Calculated properties

Within r2SCAN+rVV10, HfNiSe4 in #164 (remark: the magnetic order is undecided) is found to have a magnetic moment of 0.07 μB/formula unit.

Within HSE06, CaNi2O4Sr in #139 is found to have a magnetic moment of 0.00 μB/formula unit.

antiperovskite BInSc3 was studied in PBE, where its magnetic moment equals 0.00 μB/formula unit.

AlHS2 in #9 was studied in r²SCAN, where its magnetic moment equals 0.00 μB/formula unit.